First-principles data

crystal, space group, theory, remark, result
C10H10F6N2O4, P21/c, r2SCAN+rVV10, -, E_hull 212 meV per atom; E_coh per atom 4.76 eV atom⁻¹; volumetric mass density 1.74 g/cm³
Ba6NpO8, Fm-3m, r2SCAN+U, -, E_hull 19 meV per atom; volumetric mass density 6.07 g/cm³
GdRuO3, Pnma, r²SCAN, -, E_hull 65 meV per atom; E_coh per atom 6.15 eV atom⁻¹; volumetric mass density 8.69 g/cm³
C14H16N6O4, P21, r2SCAN+rVV10, -, E_hull 363 meV per atom; E_coh per atom 4.73 eV atom⁻¹; volumetric mass density 1.47 g/cm³
PtSO4, C2/c, r²SCAN, -, E_hull 25 meV per atom; E_coh per atom 4.29 eV atom⁻¹; volumetric mass density 5.64 g/cm³; ΔH_f (incl. SOC) -0.956 eV atom⁻¹
Na2ZnHf2Se6, C2/m, r2SCAN+rVV10, -, E_hull 64 meV per atom; E_coh per atom 4.39 eV atom⁻¹; volumetric mass density 5.93 g/cm³; ΔH_f (incl. SOC) -1.341 eV atom⁻¹
SrZrN2, R-3m, r²SCAN, -, E_hull 0.0 meV per atom; E_coh per atom 5.83 eV atom⁻¹; volumetric mass density 5.89 g/cm³
Ac2O2(CO3), Cmcm, r²SCAN, -, E_hull 19 meV per atom; E_coh per atom 6.62 eV atom⁻¹; volumetric mass density 7.13 g/cm³; ΔH_f (incl. SOC) -3.004 eV atom⁻¹
Ba4AsPI2, P2/m, r2SCAN+rVV10, -, E_hull 1 meV per atom; E_coh per atom 4.03 eV atom⁻¹; volumetric mass density 4.65 g/cm³; ΔH_f (incl. SOC) -1.727 eV atom⁻¹
K3CaNi2F9, P-3m1, r2SCAN+U, -, E_hull 18 meV per atom; volumetric mass density 3.47 g/cm³
C9H12N4S, P-1, r2SCAN+rVV10, -, E_hull 228 meV per atom; E_coh per atom 4.61 eV atom⁻¹; volumetric mass density 1.47 g/cm³
Mg2MnI6, P-31m, r2SCAN+U+rVV10, -, E_hull 0.0 meV per atom; volumetric mass density 4.67 g/cm³; ΔH_f (incl. SOC) -1.079 eV atom⁻¹
TiSnO3, P21/m, r2SCAN+rVV10, -, E_hull 68 meV per atom; E_coh per atom 5.93 eV atom⁻¹; volumetric mass density 5.08 g/cm³; ΔH_f (incl. SOC) -2.541 eV atom⁻¹
SrCu4TiO(PO4)4, P4212, r²SCAN, -, E_hull 0.0 meV per atom; E_coh per atom 5.30 eV atom⁻¹; volumetric mass density 4.10 g/cm³
Li3Cm(BO3)2, P21/c, r²SCAN, -, E_hull 0.0 meV per atom; E_coh per atom 5.91 eV atom⁻¹; volumetric mass density 4.98 g/cm³; total magnetization 0.00 μB per formula unit; ΔH_f (incl. SOC) -2.740 eV atom⁻¹
Rb4AuCl3, Cmmm, r2SCAN+rVV10, -, E_hull 39 meV per atom; E_coh per atom 3.12 eV atom⁻¹; volumetric mass density 3.69 g/cm³; ΔH_f (incl. SOC) -1.720 eV atom⁻¹
RhTe2Br, C2/m, r2SCAN+rVV10, -, E_hull 32 meV per atom; E_coh per atom 3.52 eV atom⁻¹; volumetric mass density 6.68 g/cm³; ΔH_f (incl. SOC) -0.430 eV atom⁻¹
CsKSeS, P3m1, r2SCAN+rVV10, -, E_hull 30 meV per atom; E_coh per atom 2.99 eV atom⁻¹; volumetric mass density 3.18 g/cm³
C12H17PS, P1, r2SCAN+rVV10, -, E_hull 76 meV per atom; E_coh per atom 4.59 eV atom⁻¹; volumetric mass density 1.25 g/cm³
Fe10O11F9, P1, r2SCAN+U, -, E_hull 38 meV per atom; volumetric mass density 4.60 g/cm³
SrCu3O4, Pm-3n, r2SCAN+U, -, E_hull 68 meV per atom; volumetric mass density 6.20 g/cm³
Tl3PmTb2S6, C2/m, r2SCAN+rVV10, 4f levels left out, E_hull 1 meV per atom; volumetric mass density 6.66 g/cm³; ΔH_f (incl. SOC) -1.685 eV atom⁻¹
Rb2MnSnSe4, Fddd, r2SCAN+rVV10, -, E_hull 27 meV per atom; E_coh per atom 3.44 eV atom⁻¹; volumetric mass density 4.22 g/cm³; ΔH_f (incl. SOC) -1.016 eV atom⁻¹
Rb2AuSb, Cmcm, r2SCAN+rVV10, -, E_hull 0.0 meV per atom; E_coh per atom 2.64 eV atom⁻¹; volumetric mass density 5.56 g/cm³; ΔH_f (incl. SOC) -0.568 eV atom⁻¹
C14H18, P21/c, r2SCAN+rVV10, -, E_hull 247 meV per atom; E_coh per atom 4.62 eV atom⁻¹; volumetric mass density 1.21 g/cm³
RbAg3ZrSe4, P-43m, r2SCAN+rVV10, -, E_hull 103 meV per atom; E_coh per atom 3.80 eV atom⁻¹; volumetric mass density 4.89 g/cm³
Fr2LiGdBr6, Fm-3m, r2SCAN+rVV10, -, E_hull 0.0 meV per atom; volumetric mass density 5.34 g/cm³; ΔH_f (incl. SOC) -2.059 eV atom⁻¹
C4H8MgN2O8S, P-1, r2SCAN+rVV10, -, E_hull 133 meV per atom; E_coh per atom 4.62 eV atom⁻¹; volumetric mass density 1.84 g/cm³
Ce3PdPt2TlPb2, Amm2, r²SCAN, -, E_hull 0.0 meV per atom; E_coh per atom 4.79 eV atom⁻¹; volumetric mass density 11.73 g/cm³
C15H11NOS2, P-1, r2SCAN+rVV10, -, E_hull 196 meV per atom; E_coh per atom 5.21 eV atom⁻¹; volumetric mass density 1.51 g/cm³
AcCuIO6, C2, r²SCAN, -, E_hull 0.0 meV per atom; E_coh per atom 4.33 eV atom⁻¹; volumetric mass density 6.67 g/cm³; ΔH_f (incl. SOC) -1.457 eV atom⁻¹
K2BiPuS4, P2/m, r2SCAN+rVV10, -, E_hull 0.0 meV per atom; E_coh per atom 4.02 eV atom⁻¹; volumetric mass density 5.10 g/cm³; ΔH_f (incl. SOC) -1.412 eV atom⁻¹